We ran r2SCAN with HSE06 band edges on Zr$_2$ON$_2$ (P1, triclinic) and found that its p type limit above valence band is 2.21 eV and its n type limit below conduction band is 0.38 eV.
We ran r2SCAN+rVV10 with HSE06 band edges on In$_5$Ba$_2$P$_5$ (Pnma, orthorhombic) and found that its p type limit above valence band is -0.84 eV and its n type limit below conduction band is 0.05 eV.